Q: What does SevenNet-0 (machine-learned potential) give for AgCuCoSn (F-43m)?
A: The conventional cell volume (Z = 4) is 248.5 Å³.

Q: What does rev-vdW-DF2 give for Pd2SeS3 (Pc)?
A: The cell volume V is 234.4 Å³ and the number of formula units Z is 2.

Task: estimate the AM05 result for Ti2TaW3 (Cmmm).
Answer: unit-cell volume (12 atoms) 189.8 Å³ and volume per atom 15.82 Å³

Q: What does GGA-PBE give for Ge3Si3N8 (Pm)?
A: The volume of the conventional unit cell is 164.6 Å³ and the number of atoms in the cell is 14.